With r²SCAN, from the optical spectrum, we obtain for MgZr₂N₃ (C2/m) a plasma energy of the free electrons of 4.89 eV.

With hybrid DFT (HSE06), we obtain for Ba₂Sr(AsO₄)₂ (R3̄m) a computed band gap of 6.26 eV.

Experimentally, BN (cubic, F-43m) has a defect level below the conduction band of 0.32 eV (single crystal, for S, donor, activation energy). Calculations on S replacing N in h-BN (P6₃/mmc) with hybrid DFT (HSE06) yield a transition level above valence band (+1/0) of 3.98 eV, a transition level below conduction band (+1/0) of 1.54 eV, a transition level above valence band (0/-1) of 4.40 eV and a transition level below conduction band (0/-1) of 1.12 eV.

With DFT (r2SCAN), we obtain for TaNbV2C2 (P3m1) a formation energy of -0.58 eV/atom.